Calculated properties

## Ag$_2$BeSiTe$_4$ in I$\bar{4}$
HSE06+D3 results
total spin moment: 0.00 μB/formula unit

## Rb5AuI4 in I4/mmm
r2SCAN+rVV10 results
net magnetic moment: 0.00 μB per formula unit

## Hf$_2$Te in C2/m
r²SCAN results
net moment per formula unit: 0.00 μB

## AcNi$_2$ in Fd$\bar{3}$m
r²SCAN results
magnetic moment: 0.00 μB/formula unit

## Ag$_2$AlBS$_4$ in I$\bar{4}$
r²SCAN results
magnetic moment: 0.00 μB per formula unit

## Zn$_3$ZrS$_5$ in Pmn2$_1$
r2SCAN+rVV10 results
magnetic moment: 0.00 μB per formula unit

## Tl$_2$Sr$_2$SnS$_4$ in P$\bar{3}$m1
r2SCAN+rVV10 results
magnetic moment: 0.00 μB/formula unit

## TmBi$_2$S$_4$Br in P4/mmm
HSE06 results
remark: another spin order may be lower
magnetic moment: 1.84 μB/formula unit

## BaNi$_8$Al$_{10}$ in P4/mmm
r²SCAN results
total spin moment per formula unit: 0.00 μB

## Co$_3$Cu$_2$In in C2/m
PBEsol results
remark: another spin order may be lower
total spin moment: 4.27 μB/formula unit

## Mg$_2$RuIrZn$_2$ in Pm
r²SCAN results
remark: another spin order may be lower
total spin moment: 0.71 μB per formula unit

## La$_{10}$Ga$_5$Cl$_4$ in I4/mcm
r2SCAN+rVV10 results
magnetic moment per formula unit: 0.16 μB